[r2SCAN meta-GGA] ScZr2Ge2 (P4/mbm): distance between nearest germanium atoms = 2.69 angstrom, Zr–Ge nearest-neighbor distance = 2.79 angstrom, Sc–Ge nearest-neighbor distance = 2.81 angstrom
[r2SCAN meta-GGA] intermetallic Ca2Au4Ga3Sn (P-4m2, tetragonal): Au–Ga nearest-neighbor distance = 2.49 angstrom, Au–Sn nearest-neighbor distance = 2.74 angstrom, Ca–Au nearest-neighbor distance = 3.36 angstrom
[r2SCAN meta-GGA] intermetallic Zr2ZnAl3 (R-3m, rhombohedral): Zn–Al nearest-neighbor distance = 2.62 angstrom, Zr–Al nearest-neighbor distance = 3.07 angstrom
[r2SCAN+rVV10] C18H12O4S4 (P-1): C–H nearest-neighbor distance = 1.08 angstrom, C–O nearest-neighbor distance = 1.22 angstrom, distance between nearest carbon atoms = 1.36 angstrom, C–S nearest-neighbor distance = 1.71 angstrom